DFT results

With r2SCAN+rVV10, we obtain for Bi(0001) on HfO2(001) (tetragonal zirconia structure) a spacing of 2.56 Å.
Calculations on the interface between Au(111) and HfO2(210) (polar orthorhombic hafnia type) with r2SCAN+rVV10 yield a spacing of 2.16 Å.
With r2SCAN+rVV10, we obtain for the interface between Rh(001) and rhombohedral perovskite-structured LaAlO3(10−10) a spacing of 1.51 Å.
With r2SCAN+rVV10, we obtain for the interface between Sn(100) and wurtzite-structured ZnO(11−20) a spacing of 2.31 Å.
With r2SCAN+rVV10, we obtain for the interface between Co(0001) and rock salt-structured BaO(001) a spacing of 2.56 Å.
Calculations on the interface between Ni(001) and BN(0001) (layered boron nitride type) with r2SCAN+rVV10 yield a spacing of 2.29 Å.
Calculations on TiAl(101) on TeO2(100) (paratellurite structure) with r2SCAN+rVV10 (remark: the interface didn't stay intact) yield a spacing of 0.41 Å.
With r2SCAN+rVV10, we obtain for the interface between Ag(111) and rutile-structured ZnF2(100) a spacing of 2.30 Å.